Calculated properties

formula & space group & system & method & remark & result \\
\hline
Ca3SnH2 & Cmcm & at 300 K & r2SCAN & - & a-axis lattice thermal conductivity of a single 100 nm grain 1.6 W/(m·K); b-axis lattice thermal conductivity of a single 100 nm grain 1.3 W/(m·K); lattice thermal conductivity κ$_L$ of an individual 100 nm crystallite along the c axis 2.4 W/(m·K) \\
beta-Si3N4 & P63/m & C on Si's site next to Mg on Si's site & HSE06 & some electrons of C_Si–Mg_Si(-4) may be the host's own; C_Si–Mg_Si(-4) may not be converged; C_Si(-4) can rearrange into a lower defect; some electrons of C_Si(-4) may be the host's own; C_Si(-4) may not be converged & pair binding energy for Fermi level at the conduction band minimum (energy cost of separating the pair) -1.77 eV \\